First-principles data

| crystal | space group | case | functional | result |
|---|---|---|---|---|
| Pd₅GaSb | P4/mmm, no. 123 | - | HSE06 | theoretical E_g (with SOC) 0.00 eV |
| Bi₂GaO₅ | C2/c, no. 15 | - | HSE06 | theoretical E_g (with SOC) 0.00 eV |
| ZrCuZnSn | Pmmm | - | r2SCAN | theoretical E_g (with SOC) 0.00 eV |
| La₄GeTe₃ | Cmmm, no. 65 | - | r2SCAN+rVV10 | theoretical E_g (with SOC) 0.00 eV |
| InSn₂Bi | Pmmn, no. 59 | - | r2SCAN+rVV10 | theoretical E_g (with SOC) 0.00 eV |
| Sr3In4Sn4 | Immm | - | r2SCAN | theoretical E_g (with SOC) 0.00 eV |
| HgTe₀.₁₁₉Se₀.₈₈₁ | P3₂21, no. 154 | random substitutional alloy | HSE06 | theoretical E_g (with SOC) 1.30 eV; theoretical minimum direct band gap 1.43 eV; theoretical band gap bowing parameter 0.44 eV |
| Ta₂Fe₃Pt₄ | C2/m, no. 12 | - | r2SCAN | theoretical E_g (with SOC) 0.00 eV |